We ran r2SCAN on Sc6Rh7Al16 intermetallic (#225) and found that its permittivity at 633 nm (ε1) is 1.1 and its permittivity at 633 nm (ε2) is 13.
When Sc4Ir5Ga (P4/mmm) is calculated with r2SCAN, the permittivity at 633 nm (ε1) is -2.9 and the permittivity at 633 nm (ε2) is 16.
We ran r2SCAN on Zr4Ru5Al intermetallic (#123) and found that its permittivity at 633 nm (ε1) is 9.3 and its permittivity at 633 nm (ε2) is 20.
When TiNiZn2 intermetallic (#216) is calculated with r2SCAN, the permittivity at 633 nm (ε1) is 2.8 and the permittivity at 633 nm (ε2) is 17.
When Mg8PtGe2 (magnesium platinum germanide) (#12) is calculated with r2SCAN, the permittivity at 633 nm (ε1) is 2.7 and the permittivity at 633 nm (ε2) is 29.
We ran r2SCAN on Ca2PtIn3 intermetallic (#194) and found that its permittivity at 633 nm (ε1) is -4.5 and its permittivity at 633 nm (ε2) is 20.
When SrMg2Ga6 intermetallic (#71) is calculated with r2SCAN, the permittivity at 633 nm (ε1) is 6.4 and the permittivity at 633 nm (ε2) is 40.
We ran r2SCAN on Ti3NbB4 (titanium niobium boride) (#38) and found that its permittivity at 633 nm (ε1) is 5.4 and its permittivity at 633 nm (ε2) is 19.
We ran r2SCAN on BaMgIr intermetallic (#129) and found that its permittivity at 633 nm (ε1) is 4.3 and its permittivity at 633 nm (ε2) is 20.
When Pd2CuSi4 (palladium copper silicide) (#166) is calculated with r2SCAN, the permittivity at 633 nm (ε1) is -3.1 and the permittivity at 633 nm (ε2) is 17.
When TaVC2 (tantalum vanadium carbide) (#166) is calculated with r2SCAN, the permittivity at 633 nm (ε1) is -0.38 and the permittivity at 633 nm (ε2) is 15.
We ran r2SCAN on Mg3HfPt12 intermetallic (#123) and found that its permittivity at 633 nm (ε1) is 6.7 and its permittivity at 633 nm (ε2) is 25.